Simulation summary

According to DFT-r2SCAN, Cu2BaF7 (C2/c) (temperature: 300 K) (remark: metallic, and in good metals electrons carry most of the heat; the lattice part leaves out scattering by electrons, so may be too high) has a lattice contribution to the thermal conductivity of 1.9 W m⁻¹ K⁻¹, a κ_lat without phonon-isotope scattering of 1.9 W m⁻¹ K⁻¹, a lattice thermal conductivity of a polycrystal with 100 nm grains of 1.6 W m⁻¹ K⁻¹, a lattice heat diffusivity of 0.68 mm²/s, a volumetric heat capacity at constant volume of 2.83 MJ/(m³ K) and a heat-capacity-weighted mean anharmonic linewidth relative to frequency (%) of 4.7.
At the DFT-r2SCAN level, CuBiF6(01-12) (R-3) (outermost layer F, subsurface 2 F) shows a surface energy σ of 0.41 J/m^2.